Calculated properties

formula	space group	method	E_hull [meV per atom]	E_coh [eV/atom]	theoretical density [g cm⁻³]
C₁₃H₁₁ClF₂N₂O₃	P-1	r²SCAN+rVV10	314	4.94	1.66